{"formula": "tetragonal CaPdAl6", "sg": "P4/mmm", "xc": "DFT (PBEsol)", "conventional cell volume [Å³]": 152.6, "number of formula units Z": 1}
{"formula": "monoclinic Sc4Ni3", "sg": "C2/m", "xc": "DFT (r2SCAN)", "unit cell volume (Z = 2) [Å³]": 256.6}